Calculated properties

Compound	Space group	Case	Method	Remark	Result
CoPdP	#129	-	r²SCAN	-	average volume per atom 12.5 Å^3/atom
KLi3H4Se4	#3	-	PET-OMAD-S (machine-learned potential)	-	wavenumber of the lowest-lying optical phonon at the Brillouin zone centre (negative if imaginary) 28.83 cm^-1
AgBi4F13	#82	F monovacancy, 8g (0.07, 0.36, 0.89), in the defect's most favourable growth limit	r2SCAN with HSE06 band edges	further charges may be stable	formation energy for EF in the middle of the band gap 1.46 eV
GeB2O5	#1	-	r2SCAN+rVV10	-	44 component of the elastic stiffness tensor in Voigt notation 12.5 GPa; 55 component of the elastic stiffness tensor in Voigt notation 8.9 GPa; 66 component of the elastic stiffness tensor in Voigt notation 46.7 GPa; 14 component of the elastic stiffness tensor in Voigt notation 2.1 GPa; 15 component of the elastic stiffness tensor in Voigt notation 1.7 GPa; 16 component of the elastic stiffness tensor in Voigt notation 17.5 GPa